DFT results

- WMnSr2O6 [P21/c]: r2SCAN+U distance to the next valence band of its spin 0.00 eV
- ScBaO3 [Pm-3m], (110) facet, terminated by half a plane of O over BaScO: r2SCAN surface energy 0.87 J/m2
- tetragonal CdSnAs2(100)/orthorhombic PdSe2(001): r2SCAN+rVV10 work of separation 0.33 J/m², shortest distance across 2.74 Å, interface dipole -0.18 eV
- K2Pb(OH)6 [R-3], (11-20) surface, ending in half a plane of H over O, half a plane of H and O, from the bulk band edges: HSE06 surface ionization energy 7.48 eV
- SnPd4Ba2As3 [P-4m2]: r2SCAN field gradient Vzz (Ba) -2.89 ×10²¹ V/m², field gradient's asymmetry (Ba) 0.70, quadrupole coupling size (Ba) 16.5 MHz, highest NQR line (Ba) 8.89 MHz, field gradient Vzz (Sn) -20.6 ×10²¹ V/m², field gradient's asymmetry (Sn) 0.00
- Na2SnC4O8 [C2/c]: r2SCAN elastic constant (C11) 67.2 GPa, elastic constant (C12) 21.9 GPa, elastic constant (C13) 17.9 GPa, elastic constant (C22) 35.4 GPa, elastic constant (C23) 17.5 GPa, elastic constant (C33) 46.1 GPa
- InHf2Sb3 [P-4m2]: r2SCAN formation energy -0.42 eV/atom
- Nb3AgO8 [Ibam], H interstitial, chemical potential limit: equilibrium with host decomposition phases: r2SCAN with HSE06 band edges (remark: further charges may be stable) formation energy with Fermi level in mid gap 0.88 eV
- AgRh2Mg6 [P-3m1]: r2SCAN elastic constant (C11) 141 GPa, elastic constant (C12) 58.6 GPa, elastic constant (C13) 38.2 GPa, elastic constant (C33) 144 GPa, elastic constant (C44) 22.1 GPa, elastic constant (C14) -20.9 GPa
- MoZrBa2O6 [I4/mmm]: r2SCAN+U shifted to the HSE06 gap refractive index at long wavelengths 2.26, electronic permittivity 5.11, refractive index at 589 nm 2.38, birefringence at long wavelengths 0.030, birefringence at 589 nm 0.033, onset of direct absorption at 1 per μm 2.96 eV
- PbAu2SiSe4 [I222]: optB88-vdW (remark: doubtful: it relaxed to a cell whose proportions differ from the given one's by over 8%) hole mass (harmonic mean over directions) 0.564 m_e
- InCu2Pt5 [Pbam]: r2SCAN volume 14.9 Å³/atom
- Ba7BiS5 [Cmcm]: r2SCAN+rVV10 electrons per atom (filled shells, Ba 5p) 6.0, band centre from the Fermi level (filled shells, Ba 5p) -14.27 eV, electrons per atom (filled shells, Bi 6s) 1.8, band centre from the Fermi level (filled shells, Bi 6s) -10.10 eV, electrons per atom (filled shells, Bi 6p) 4.9, band centre from the Fermi level (filled shells, Bi 6p) -1.64 eV
- Sc2O3 (scandium(III) oxide) [R-3c], (01-12) facet, terminated by O over Sc, from the bulk band edges: r2SCAN surface electron affinity 1.22 eV
- InCuGeSe4 [I-4], (001) facet, terminated by Ge over 2 Se, from the bulk band edges: r2SCAN+rVV10 surface electron affinity 4.31 eV
- PdV2O6 [C2/c]: HSE06 with spin–orbit coupling undoped carriers of each sign (900 K) 1.7e+15 per cm³